Computed values

Task: estimate the r²SCAN result for orthorhombic CoNi$_5$Pd$_{12}$ in Cmmm.
Answer: E_above_hull 4 meV per atom, cohesion energy 4.31 eV/atom, D(E$_F$) 0.82 per eV per atom, γ$_{bare}$ 34.6 mJ/(mol K²) and theoretical density 11 g/cm³

Q: What does r²SCAN give for tetragonal LaNi$_2$SbAs in P4/nmm?
A: The E_above_hull is 0.0 meV per atom, the cohesion energy is 4.58 eV/atom, the D(E$_F$) is 0.36 per eV per atom, the γ$_{bare}$ is 4.30 mJ/(mol K²), the theoretical density is 8.04 g/cm³ and the SOC-corrected formation energy is -0.851 eV/atom.

Task: estimate the r²SCAN result for orthorhombic Hf$_6$MnFe$_5$ in Immm.
Answer: E_above_hull 74 meV per atom, cohesion energy 5.50 eV/atom, D(E$_F$) 0.22 per eV per atom, γ$_{bare}$ 6.1 mJ/(mol K²), theoretical density 12.75 g/cm³ and SOC-corrected formation energy -0.124 eV/atom

Q: What does r²SCAN give for tetragonal Sc$_2$Rh$_5$B$_2$As in P4/mbm?
A: The E_above_hull is 0.0 meV per atom, the cohesion energy is 5.93 eV/atom, the D(E$_F$) is 0.24 per eV per atom, the γ$_{bare}$ is 5.8 mJ/(mol K²) and the theoretical density is 8.78 g/cm³.

Task: estimate the r²SCAN result for tetragonal Y$_2$MgRh$_4$Si$_3$ in P$\bar{4}$m2.
Answer: E_above_hull 32 meV per atom, cohesion energy 5.59 eV/atom, D(E$_F$) 0.64 per eV per atom, γ$_{bare}$ 15.1 mJ/(mol K²) and theoretical density 6.86 g/cm³

Q: What does r²SCAN give for hexagonal TiVZn$_6$ in P$\bar{6}$m2?
A: The E_above_hull is 34 meV per atom, the cohesion energy is 2.41 eV/atom, the D(E$_F$) is 0.48 per eV per atom, the γ$_{bare}$ is 8.96 mJ/(mol K²) and the theoretical density is 7.15 g/cm³.

Q: What does r²SCAN give for orthorhombic HoFeC$_2$ in Amm2?
A: The E_above_hull is 25 meV per atom, the D(E$_F$) is 0.38 per eV per atom, the γ$_{bare}$ is 3.60 mJ/(mol K²), the theoretical density is 8.40 g/cm³ and the net magnetic moment excluding 4f moments is 0.00 μB per formula unit.

Q: What does r²SCAN give for hexagonal Ta$_4$AuAlC$_2$ in P$\bar{6}$m2?
A: The E_above_hull is 86 meV per atom, the cohesion energy is 7.30 eV/atom, the D(E$_F$) is 0.33 per eV per atom, the γ$_{bare}$ is 6.24 mJ/(mol K²), the theoretical density is 13.87 g/cm³ and the SOC-corrected formation energy is -0.551 eV/atom.

Task: estimate the r²SCAN result for orthorhombic YSc$_2$As in Cmcm.
Answer: E_above_hull 53 meV per atom, cohesion energy 4.62 eV/atom, D(E$_F$) 0.76 per eV per atom, γ$_{bare}$ 7.20 mJ/(mol K²) and theoretical density 4.50 g/cm³

Task: estimate the r²SCAN result for orthorhombic V$_5$Mn$_6$Ga in Immm.
Answer: E_above_hull 0.0 meV per atom, cohesion energy 4.05 eV/atom, D(E$_F$) 0.48 per eV per atom, γ$_{bare}$ 13.7 mJ/(mol K²) and theoretical density 6.77 g/cm³

Q: What does r²SCAN give for tetragonal ZrCoGa$_2$ in I4mm?
A: The E_above_hull is 0.0 meV per atom, the cohesion energy is 4.54 eV/atom, the D(E$_F$) is 0.47 per eV per atom, the γ$_{bare}$ is 4.40 mJ/(mol K²) and the theoretical density is 7.94 g/cm³.

Task: estimate the r²SCAN result for tetragonal FeCo$_2$PtN in P4/mmm.
Answer: E_above_hull 26 meV per atom, cohesion energy 5.06 eV/atom, D(E$_F$) 0.54 per eV per atom, γ$_{bare}$ 6.35 mJ/(mol K²), theoretical density 11.51 g/cm³ and SOC-corrected formation energy -0.135 eV/atom

Q: What does r²SCAN give for Hf3Co2Cu in P4/mmm?
A: The E_above_hull is 31 meV per atom, the cohesion energy is 5.71 eV/atom, the D(E$_F$) is 0.47 per eV per atom, the γ$_{bare}$ is 6.72 mJ/(mol K²), the theoretical density is 12.25 g/cm³ and the SOC-corrected formation energy is -0.311 eV/atom.

Task: estimate the r²SCAN result for hP16-tungsten triboride (WB3).
Answer: E_above_hull 11 meV per atom, cohesion energy 6.94 eV/atom, D(E$_F$) 0.06 per eV per atom, γ$_{bare}$ 0.60 mJ/(mol K²), theoretical density 9.81 g/cm³ and SOC-corrected formation energy -0.286 eV/atom

Task: estimate the r²SCAN result for tetragonal BaIn$_4$Ga$_3$ in P4/mmm.
Answer: E_above_hull 4 meV per atom, cohesion energy 2.84 eV/atom, D(E$_F$) 0.25 per eV per atom, γ$_{bare}$ 4.72 mJ/(mol K²) and theoretical density 6.53 g/cm³

Task: estimate the r2SCAN+rVV10 result for orthorhombic Sr$_2$CuAsP in Pmmn.
Answer: E_above_hull 69 meV per atom, cohesion energy 3.95 eV/atom, D(E$_F$) 0.30 per eV per atom, γ$_{bare}$ 3.55 mJ/(mol K²) and theoretical density 4.58 g/cm³